Calculated properties

SrMg2Zn2 [C2/m]
functional: WC
volume of the conventional unit cell (10 atoms): 239.2 Å³

Nb₃Cu₁₂AsTe₁₆ [I4̄3m]
functional: HSEsol
volume of the conventional unit cell (64 atoms): 1686 Å³
volume per atom: 26.34 Å³

HfGaAuO₃ [Pbca]
functional: DFT-r2SCAN
volume of the conventional unit cell: 637.9 Å³
number of formula units Z: 8

Al₄As₃Sb [Cm]
functional: DFT-PBEsol
volume of the conventional unit cell (32 atoms): 778.2 Å³

BeCd₂MgS₄ [C222₁]
functional: DFT-HSE06
volume of the conventional unit cell (32 atoms): 717.1 Å³

CuSb₂Se₆ [C2/m]
functional: rev-vdW-DF2
volume of the conventional unit cell: 451.4 Å³
number of atoms in the cell: 18
volume per atom: 25.08 Å³

Bi₂BaB₂O₇ [R32]
functional: AM05
volume of the conventional unit cell (hexagonal axes): 523.3 Å³
number of atoms in the cell: 36

Cs3LaU2Se9 [P-3m1]
functional: r2SCAN+rVV10
volume of the conventional unit cell (Z = 1): 505.3 Å³
volume per atom: 33.69 Å³

Ni₃PdFe [P1̄]
functional: DFT-PBEsol
volume of the conventional unit cell: 115.0 Å³
number of formula units Z: 2

Re₂MoB₄ [Immm]
functional: PET-OMat-S (machine-learned potential)
volume of the conventional unit cell: 134.2 Å³
number of formula units Z: 2

InPd₅Ba₁₂ [Immm]
functional: DFT-r2SCAN
volume of the conventional unit cell: 1473 Å³
number of formula units Z: 2

Tc₂As₃P₅ [P1]
functional: DFT-PBEsol
volume of the conventional unit cell: 168.6 Å³
number of formula units Z: 1
volume per atom: 16.86 Å³

stannite CoCu₂SiS₄
functional: DFT-HSE06
remark: not the ground state
volume of the conventional unit cell (Z = 2): 290.1 Å³

AlCd₂AgS₄ [I4̄2m]
functional: DFT-HSE06
volume of the conventional unit cell (Z = 2): 374.6 Å³

PdCs₂H₆ [Fm3̄m]
functional: MS1
volume of the conventional unit cell (Z = 4): 745.8 Å³

MnSrF₄ [I4₁/a]
functional: r2SCAN+U
volume of the conventional unit cell: 352.1 Å³
number of formula units Z: 4
volume per atom: 14.67 Å³

In₂Er₂S [R3̄m]
functional: DFT-HSE06
volume of the conventional unit cell (hexagonal axes): 437.3 Å³
number of atoms in the cell: 15

ReHfBa₂N₅ [I4/mmm]
functional: DFT-r2SCAN
volume of the conventional unit cell: 1204 Å³
number of formula units Z: 8

In₃AlMn₄ [I4/mmm]
functional: DFT-PBEsol
volume of the conventional unit cell (16 atoms): 247.0 Å³

Pd₁₂Cr [Im3̄]
functional: DFT-r2SCAN
remark: not the ground state
volume of the conventional unit cell (Z = 2): 399.3 Å³
volume per atom: 15.36 Å³

MgCd₂S₂Te [I4̄m2]
functional: SevenNet-l3i5 (machine-learned potential)
volume of the conventional unit cell (Z = 2): 338.1 Å³

Hf₃ZrO₈ [Pmm2]
functional: SevenNet-0 (machine-learned potential)
volume of the conventional unit cell: 255.1 Å³
number of atoms in the cell: 12

PbZnSeTe [P3m1]
functional: DFT-r2SCAN
volume of the conventional unit cell: 131.1 Å³
number of atoms in the cell: 4
volume per atom: 32.78 Å³

Ga₂AlInSc₂N₆ [Pm]
functional: SevenNet-l3i5 (machine-learned potential)
volume of the conventional unit cell: 129.8 Å³
number of atoms in the cell: 12

MoScO₂ [R3̄m]
functional: DFT-PBEsol
volume of the conventional unit cell (hexagonal axes): 148.6 Å³
number of atoms in the cell: 12

VFeO₃ [Cc]
functional: r2SCAN+U
volume of the conventional unit cell: 203.4 Å³
number of atoms in the cell: 20

ThGeO₄ (thorium orthogermanate) [I4₁/amd]
functional: r2SCAN+rVV10
volume of the conventional unit cell: 343.0 Å³
number of atoms in the cell: 24

SnNiTa [F4̄3m]
functional: DFT-PBE
volume of the conventional unit cell: 216.5 Å³
number of atoms in the cell: 12

YSc5WO12 [P1]
functional: DFT-r2SCAN
volume of the conventional unit cell: 222.4 Å³
number of formula units Z: 1

eta-TiNi3 [P63/mmc]
functional: HSE06+D3
volume of the conventional unit cell: 173.0 Å³
number of formula units Z: 4

Cs2Zn3GeAs4 [C222]
functional: DFT-PBEsol
volume of the conventional unit cell: 504.5 Å³
number of formula units Z: 2

Al₇Cu₆Pd [P2/m]
functional: DFT-PBEsol
volume of the conventional unit cell (14 atoms): 182.7 Å³
volume per atom: 13.05 Å³